HfTa₂NbC₃ in R3m, rhombohedral
functional: PET-OMat-S (machine-learned potential)
volume of the conventional unit cell (hexagonal axes, 21 atoms): 271.2 Å³

AuGaOS in P2₁/c, monoclinic
functional: r2SCAN
unit cell volume (16 atoms): 300.6 Å³
volume per atom: 18.79 Å³

Ga3Al3P2Bi4 in P3m1
functional: optPBE-vdW
conventional cell volume: 349.3 Å³
number of formula units Z: 1

ScAuSn in P-6m2, hexagonal
functional: r2SCAN
conventional cell volume (3 atoms): 62.08 Å³